Computed values

monoclinic Ag3InGa2Se6 (silver indium gallium selenide) (space group C2/m, no. 12) by r²SCAN => unit cell volume 505.8 Å³, number of atoms in the cell 24, volume per atom 21.08 Å³
TiZrN2 (space group P-6m2) by r²SCAN => unit cell volume (4 atoms) 44.43 Å³
tetragonal Ga3PSb2 (space group I-4m2, no. 119) by MACE-MPA-0 (machine-learned potential) => cell volume 317.9 Å³, number of atoms in the cell 12
cubic Ru-Pd-Ga-Al compound RuPdGaAl (space group F-43m, no. 216) by r2SCAN+D3(BJ)-ATM => unit-cell volume 217.2 Å³, number of atoms in the cell 16
rhombohedral MgGa2Se4 (magnesium gallium selenide) (space group R3m, no. 160) by optB88-vdW => conventional cell volume (hexagonal axes) 1012 Å³, number of formula units Z 6
ferroelectric NbLiO3 (space group R3c, no. 161) by SevenNet-0+D3(BJ) (machine-learned potential) => unit cell volume (hexagonal axes, 30 atoms) 322.8 Å³
rhombohedral Li6BN3 (space group R-3c, no. 167) by GGA-PBE => conventional cell volume (hexagonal axes) 498.6 Å³, number of formula units Z 6
rhombohedral PbCdMgGeO6 (space group R3, no. 146) by r²SCAN => unit cell volume (hexagonal axes, Z = 3) 347.4 Å³